Simulation summary

| Compound | Theory | Temperature of desorption [K] |
|---|---|---|
| platinum on palladium on iridium (111) at a temperature of 110 °C | RPBE adsorption energies and vibrations in a desorption rate by detailed balance | 352 |